formula & space group & method & result & measured \\
\hline
Fr$_2$Mg$_2$S$_3$ & C2/m & r2SCAN+rVV10 & convex hull distance ΔE$_{hull}$ 23 meV/atom; mass per unit volume 4.66 g/cm3; formation energy with SOC -1.544 eV/atom & - \\
NH$_4$H$_2$PO$_3$ & P2$_1$/c & r2SCAN+rVV10 & convex hull distance ΔE$_{hull}$ 8 meV/atom; E$_{coh}$ 3.91 eV/atom; mass per unit volume 1.78 g/cm3 & density = 1.672 g/cm³ (monoclinic) \\